Simulation summary

Within r2SCAN, MgAg8 (I4/mmm, no. 139) is found to have a plasma frequency ω_p of 7.90 eV, a Fermi velocity v_F (rms) of 12.5 ×10⁵ m/s, a ρ_0 × λ of 10.4 ×10⁻¹⁶ Ω m², a lowest Drude plasma frequency of 7.86 eV, a maximum plasma frequency of 7.98 eV and a resistivity × MFP along the best axis of 10.1 ×10⁻¹⁶ Ω m².

VNiIr (Cm, no. 8) was studied in r2SCAN, where its plasma frequency ω_p equals 3.03 eV, its Fermi velocity v_F (rms) equals 2.46 ×10⁵ m/s, its ρ_0 × λ equals 14.5 ×10⁻¹⁶ Ω m², its lowest Drude plasma frequency equals 2.58 eV, its maximum plasma frequency equals 3.41 eV and its resistivity × MFP along the best axis equals 11.9 ×10⁻¹⁶ Ω m².

NiGaTe (R-3m) was studied in r2SCAN+rVV10, where its plasma frequency ω_p equals 4.72 eV, its Fermi velocity v_F (rms) equals 6.68 ×10⁵ m/s, its ρ_0 × λ equals 15.0 ×10⁻¹⁶ Ω m², its lowest Drude plasma frequency equals 3.44 eV, its maximum plasma frequency equals 5.24 eV and its resistivity × MFP along the best axis equals 12.2 ×10⁻¹⁶ Ω m².

Within r2SCAN, MgIn8Sn2 (C2/m, no. 12) is found to have a plasma frequency ω_p of 4.75 eV, a Fermi velocity v_F (rms) of 8.18 ×10⁵ m/s, a ρ_0 × λ of 19.1 ×10⁻¹⁶ Ω m², a lowest Drude plasma frequency of 3.87 eV, a maximum plasma frequency of 5.41 eV and a resistivity × MFP along the best axis of 15.3 ×10⁻¹⁶ Ω m².

Within r2SCAN, LaCuZn (P-62m, no. 189) is found to have a plasma frequency ω_p of 3.80 eV, a Fermi velocity v_F (rms) of 3.74 ×10⁵ m/s, a ρ_0 × λ of 13.7 ×10⁻¹⁶ Ω m², a lowest Drude plasma frequency of 3.24 eV, a maximum plasma frequency of 4.71 eV and a resistivity × MFP along the best axis of 9.37 ×10⁻¹⁶ Ω m².

YFe2AsN (Cmcm, no. 63) was studied in r2SCAN, where its plasma frequency ω_p equals 1.48 eV, its Fermi velocity v_F (rms) equals 2.19 ×10⁵ m/s, its ρ_0 × λ equals 52.6 ×10⁻¹⁶ Ω m², its lowest Drude plasma frequency equals 1.19 eV, its maximum plasma frequency equals 1.90 eV and its resistivity × MFP along the best axis equals 35.4 ×10⁻¹⁶ Ω m².

Within r2SCAN, CaLa3Co8P8 (P4/mmm, no. 123) is found to have a plasma frequency ω_p of 3.46 eV, a Fermi velocity v_F (rms) of 3.71 ×10⁵ m/s, a ρ_0 × λ of 16.3 ×10⁻¹⁶ Ω m², a lowest Drude plasma frequency of 2.50 eV, a maximum plasma frequency of 3.85 eV and a resistivity × MFP along the best axis of 13.7 ×10⁻¹⁶ Ω m².

BaCa2Zn (P4/mmm) was studied in r2SCAN, where its plasma frequency ω_p equals 2.92 eV, its Fermi velocity v_F (rms) equals 4.37 ×10⁵ m/s, its ρ_0 × λ equals 27.7 ×10⁻¹⁶ Ω m², its lowest Drude plasma frequency equals 1.25 eV, its maximum plasma frequency equals 3.46 eV and its resistivity × MFP along the best axis equals 20.1 ×10⁻¹⁶ Ω m².

LaRh2Zn9 (I41/amd, no. 141) was studied in r2SCAN, where its plasma frequency ω_p equals 3.29 eV, its Fermi velocity v_F (rms) equals 3.93 ×10⁵ m/s, its ρ_0 × λ equals 19.3 ×10⁻¹⁶ Ω m², its lowest Drude plasma frequency equals 3.16 eV, its maximum plasma frequency equals 3.36 eV and its resistivity × MFP along the best axis equals 18.4 ×10⁻¹⁶ Ω m².

Within r2SCAN, TiPt2Au (P4/mmm, no. 123) is found to have a plasma frequency ω_p of 4.35 eV, a Fermi velocity v_F (rms) of 5.49 ×10⁵ m/s, a ρ_0 × λ of 15.2 ×10⁻¹⁶ Ω m², a lowest Drude plasma frequency of 3.50 eV, a maximum plasma frequency of 4.72 eV and a resistivity × MFP along the best axis of 12.6 ×10⁻¹⁶ Ω m².

Within r2SCAN, HfZr (Pmma) is found to have a plasma frequency ω_p of 4.04 eV, a Fermi velocity v_F (rms) of 4.72 ×10⁵ m/s, a ρ_0 × λ of 14.9 ×10⁻¹⁶ Ω m², a lowest Drude plasma frequency of 3.87 eV, a maximum plasma frequency of 4.26 eV and a resistivity × MFP along the best axis of 12.4 ×10⁻¹⁶ Ω m².

Within r2SCAN, TaRu2P (Cmcm, no. 63) is found to have a plasma frequency ω_p of 2.96 eV, a Fermi velocity v_F (rms) of 3.63 ×10⁵ m/s, a ρ_0 × λ of 22.0 ×10⁻¹⁶ Ω m², a lowest Drude plasma frequency of 2.34 eV, a maximum plasma frequency of 3.89 eV and a resistivity × MFP along the best axis of 13.4 ×10⁻¹⁶ Ω m².

Within r2SCAN, Sr2Pt3AgIn4 (P-4m2, no. 115) is found to have a plasma frequency ω_p of 4.54 eV, a Fermi velocity v_F (rms) of 6.29 ×10⁵ m/s, a ρ_0 × λ of 15.6 ×10⁻¹⁶ Ω m², a lowest Drude plasma frequency of 3.59 eV, a maximum plasma frequency of 4.95 eV and a resistivity × MFP along the best axis of 12.9 ×10⁻¹⁶ Ω m².

Sc3TiIr4 (P4/mmm, no. 123) was studied in r2SCAN, where its plasma frequency ω_p equals 4.39 eV, its Fermi velocity v_F (rms) equals 5.52 ×10⁵ m/s, its ρ_0 × λ equals 15.1 ×10⁻¹⁶ Ω m², its lowest Drude plasma frequency equals 2.88 eV, its maximum plasma frequency equals 6.41 eV and its resistivity × MFP along the best axis equals 7.31 ×10⁻¹⁶ Ω m².

Sc4RuPt3 (P4/mmm, no. 123) was studied in r2SCAN, where its plasma frequency ω_p equals 5.83 eV, its Fermi velocity v_F (rms) equals 7.11 ×10⁵ m/s, its ρ_0 × λ equals 10.8 ×10⁻¹⁶ Ω m², its lowest Drude plasma frequency equals 5.58 eV, its maximum plasma frequency equals 6.30 eV and its resistivity × MFP along the best axis equals 8.92 ×10⁻¹⁶ Ω m².

Sc3Ni2Si4 (Pnma, no. 62) was studied in r2SCAN, where its plasma frequency ω_p equals 2.04 eV, its Fermi velocity v_F (rms) equals 2.52 ×10⁵ m/s, its ρ_0 × λ equals 32.4 ×10⁻¹⁶ Ω m², its lowest Drude plasma frequency equals 1.70 eV, its maximum plasma frequency equals 2.53 eV and its resistivity × MFP along the best axis equals 21.7 ×10⁻¹⁶ Ω m².